DFT results

Compound; Space group; Case; Theory; Remark; Result
HfSn2GeN4; Cm; -; PET-MAD-S 1.6 (machine-learned potential); -; average volume per atom 15.3 Å³ per atom
NbHf; P4/nmm; -; r2SCAN; -; "interband ε2 at 3 eV 15; interband ε2 at 5 eV 15"
Pu2Cs3Cl7; I4/mmm; -; r2SCAN+rVV10; -; "absolute value of the spin moment μS at the Pu site (SOC included) 5.14 μB; total spin magnetic moment with spin-orbit coupling 11.72 μB per formula unit"
K2PuSbS4; P2/m; -; r2SCAN+rVV10; -; energy offset ΔE to the next same-spin valence band 0.00 eV
Ti3Pt; Pm-3n; -; r2SCAN; -; average imaginary part of the interband relative permittivity (800–2500 nm) 52
Nb5ZrC4; C2/m; -; r2SCAN; -; elastic constant C46 -28.3 GPa
TaFeNi2O6; R3; -; r2SCAN+U; -; "hole effective mass mh* in the (001) plane 4.0 m0; hole mass parallel to the c-axis 40 m0"
Ba6SrZr(BO3)6; R-3; -; HSE06; -; calculated band gap 5.88 eV
AgCa2; I4/mmm; -; r2SCAN; -; "D(E) averaged from about 0.2 eV below to about 0.2 eV above EF 0.830 states/eV per atom; avg. Fermi velocity vF 4.644 10⁵ m/s; orientationally averaged unscreened plasma frequency 4.893 eV; ab-plane unscreened plasma frequency 4.840 eV; Drude plasma frequency for light polarized along c 4.997 eV; bulk resistivity × MFP, directional mean 13.46 10⁻¹⁶ Ω m²"
Gd3BO3S3; P-1; -; r2SCAN; -; bulk modulus K 99 GPa
C17H17NO; P21; -; r2SCAN+rVV10; -; "energy above the convex hull 154 meV/atom; cohesive energy Ec 5.04 eV atom⁻¹; theoretical density 1.29 g/cc"
alpha-PbO2-type manganese(II) fluoride; -; aluminum-on-manganese substitution (AlMn), 1/8 substitution; r2SCAN; -; "lattice constant a 4.861 Å; length of lattice vector b 5.784 Å; c lattice constant 5.384 Å; average distance from the dopant site to its 6 nearest neighbors 1.833 Å; relative change in mean atomic volume -1.113 %"
cubic gallium arsenide; -; selenium–vacancy complex (SeAs–VAs); HSE06; "Se_As–v_As(-2) can rearrange into a lower defect; Se_As–v_As can rearrange into a lower defect; v_As can rearrange into a lower defect"; binding energy of the complex (Se_{As}^+1 + V_{As}^-1 + 2 e⁻ → (Se_{As}-V_{As})^-2, isolated defects minus complex) 0.73 eV
CoK6Se4; P63mc; -; r2SCAN+rVV10 shifted to the HSE06 gap; -; "calculated absorption onset energy minus bandgap 0.06 eV; photon energy at which the direct absorption coefficient reaches 10 μm⁻¹ 2.97 eV; direct-transition absorption coefficient α(589 nm) 0.00 per μm; ideal PCE at 0.5 μm absorber thickness (direct transitions only) 8.5 %"
AuCu14Ni; Amm2; -; r2SCAN; -; maximum ρλ over the transport axes 11.0 ×10⁻¹⁶ Ω m²
SrGeWO6; P312; -; HSE06; -; "calculated minimum direct band gap 4.15 eV; calculated band-gap energy (incl. SOC) 4.02 eV; calculated smallest direct gap including spin–orbit coupling (SOC) 4.10 eV"